We ran AMSET without the carriers' screening of phonons (r²SCAN's bands fitted to HSE06's, with spin-orbit coupling) on GaSb (temperature: 600, bands: hse06, carriers: electrons, doping: 19) and found that its POP share of the total electron scattering rate at 600 K (pure crystal) is 50 %, its intrinsic electron–polar-phonon scattering rate at 600 K is 7.3 per ps, its electrical conductivity at an electron concentration of 10¹⁹ cm⁻³ and 600 K (AMSET) is 789 S/cm and its AMSET thermopower at n = 10¹⁹ cm⁻³ and T = 600 K is -285 μV/K.